Calculated properties

trigonal WNb3C2N2 (space group P3m1) by PBEsol (remark: without LO-TO splitting) => top zone-centre optical mode 725 1/cm
monoclinic Ba3RhIn2 (space group C2/c) by r2SCAN => (ρλ)_max (worst transport axis) 86.1 ×10⁻¹⁶ Ω m²
cubic Ra2CoReO6 (space group Fm-3m) by r2SCAN+U => mean Ra Bader volume 23.4 Å^3, mean Co Bader volume 9.6 Å^3, mean Re Bader volume 9.2 Å^3, mean O Bader volume 12.2 Å^3
tetragonal RbRhIrSb2 (space group I-4m2) by r2SCAN+rVV10 => Rh 4d partial density of states at the Fermi level per eV per Rh atom 0.27, Ir 5d partial density of states at the Fermi level per eV per Ir atom 0.29, Sb 5s partial density of states at the Fermi level per eV per Sb atom 0.010, Sb 5p partial density of states at the Fermi level per eV per Sb atom 0.34
monolayer MoSe2 on PdTe2 by r2SCAN+rVV10 => unrelaxed W_sep 0.294 J m-2, vertical distance between the monolayer and the surface 3.46 Å, WF of the contact 4.80 eV, change in vacuum level upon adsorption of the 2D material -0.0638 eV
orthorhombic Mg2Pd3Pt3 (space group Pmmm) by r2SCAN (remark: metallic, and in good metals electrons carry most of the heat) => bulk modulus divided by modulus of rigidity 3.11, longitudinal speed of sound 4.35 km s⁻¹, speed of sound (transverse waves) 2.06 km s⁻¹, average acoustic velocity 2.32 km s⁻¹, T_Debye 279 K, κ_ph,min 0.77 W m⁻¹ K⁻¹
Rb2TiTeSe2 (space group Cmcm) by r2SCAN+rVV10 => rubidium electric field gradient (V_zz) 3.43 ×10²¹ V/m², η of the EFG at Rb 0.72, modulus of the rubidium nuclear quadrupole coupling e²Qq/h 11.1 MHz, highest ν_NQR(Rb) 6.00 MHz, titanium electric field gradient (V_zz) 2.46 ×10²¹ V/m², η of the EFG at Ti 0.67
triclinic C5H3ClN2O2 (space group P1) by rVV10 => lowest ω_opt(Γ) (< 0 if imaginary) 62.97 1/cm
monoclinic Sr6Y2Al4O15 (space group C2), positive charge carriers (holes) by HSE06 + SOC (remark: The holes are so heavy that they may hop rather than move in bands, which the calculation assumes) => Seebeck coefficient S at T = 300 K and doping concentration 1e+18 cm⁻³ 690 μV K⁻¹, Seebeck coefficient S at T = 300 K and doping concentration 1e+19 cm⁻³ 492 μV K⁻¹, Seebeck coefficient S at T = 300 K and doping concentration 1e+20 cm⁻³ 298 μV K⁻¹, Seebeck coefficient S at T = 300 K and doping concentration 1e+21 cm⁻³ 129 μV K⁻¹
pseudowollastonite-type SrGeO3 (space group C2/c), XPS Ge 3d signal, reference: germanium, in space group 227 by r2SCAN => binding energy with respect to the top of the valence band 28.36 eV, BE shift -1.00 eV, core-level binding energy shift due to initial-state effects -2.39 eV, final-state screening contribution to the chemical shift 1.39 eV
monoclinic SrPb5Te6 (space group C2/m) by PET-MAD-S 1.6 (machine-learned potential) (remark: without LO-TO splitting) => top zone-centre optical mode 122 1/cm
tetragonal Ti2CuGa (space group P4/mmm) by r2SCAN (remark: the magnetic order is undecided) => largest atom-resolved magnetic moment 0.71 Bohr magnetons, μ_0M 0.35 T, magnitude of the spin polarisation P at the Fermi energy 13 %, min(E_non-FM) − E_FM 2 meV per magnetic atom